DFT results

* rhombohedral manganese hexafluorozirconate (R-3, no. 148): r2SCAN highest spin moment of any atom 4.443 μ_B
* orthorhombic Al1 O4 V1 Zn1 (Imma, no. 74), FM: HSE06 highest spin moment of any atom 1.870 μ_B